Computed values

orthorhombic Np2S3 in Pnma, no. 62 by HSE06 → calculated band-gap energy 0.39 eV
CaYAgSe3 in Cmcm by HSE06 → calculated band-gap energy 2.11 eV
monoclinic CuNi2Y2 in C2/c, no. 15 by r2SCAN → calculated band-gap energy 0.00 eV
orthorhombic AlAgSc in Amm2, no. 38 by HISS → calculated band-gap energy 0.00 eV
Nb4O5 in P42/nmc, +2.4% biaxial strain in the (100) plane by r2SCAN → calculated band-gap energy 0.00 eV
tetragonal AlGa2In2As5 in I-4m2, no. 119, -1.6% (001) biaxial strain by HSE06 → calculated band-gap energy 1.13 eV
tetragonal BeZn2MgS4 in I-42m, no. 121 by HSE06 → calculated band-gap energy 4.23 eV
ScPuS3 in Pnma by HSE06 → calculated band-gap energy 2.30 eV
Na2UTaO6 in P4mm by HSE06 → calculated band-gap energy 3.80 eV
monoclinic CuCeBr6 in C2/m, no. 12 by r2SCAN+rVV10 → calculated band-gap energy 0.70 eV
Zr6PdSb in Pm-3 by r2SCAN → calculated band-gap energy 0.00 eV
AgYPo2 in R-3m by r2SCANh → calculated band-gap energy 1.41 eV
alpha-AgSO4 in C2/c, no. 15 by HSE06 → calculated band-gap energy 1.90 eV
tetragonal ZnRb2GeSe4 in I-42m, no. 121 by r2SCAN+rVV10 → calculated band-gap energy 2.04 eV
triclinic (C4H4N2)(C2I2) in P-1, no. 2 by DD-r2SCANH with spin-orbit coupling → calculated band-gap energy 4.39 eV
rhombohedral ZrCd2BiO6 in R3, no. 146 by HSE06 → calculated band-gap energy 0.27 eV
tetragonal MnFr2I2Cl4 in I4/mmm, no. 139, -1% (001) biaxial strain by HSEsol → calculated band-gap energy 0.20 eV
triclinic As2OS2 in P-1, no. 2 by HSE06 → calculated band-gap energy 2.13 eV
L12 Co3Ti by SOGGA → calculated band-gap energy 0.00 eV
orthorhombic Ti2Hf4SiGe3 in Amm2, no. 38, under uniaxial strain of +1.2% in the [100] direction by HSE06 → calculated band-gap energy 0.00 eV
CsCl-type RuTi, under uniaxial strain of -0.75% in the [111] direction by HSE06 → calculated band-gap energy 0.00 eV [measured: unstrained RuTi (B2, Pm-3m): band gap 0 eV (a metal, no gap)]
tetragonal AuFe2MoN in P4/mmm, no. 123 by mBEEF → calculated band-gap energy 0.00 eV
monoclinic HfFeSr2O6 in C2/m, no. 12 by HSE06 → calculated band-gap energy 0.47 eV
orthorhombic CoIr2Mo in Ama2, no. 40, under uniaxial strain of +1% in the [100] direction by r2SCAN → calculated band-gap energy 0.00 eV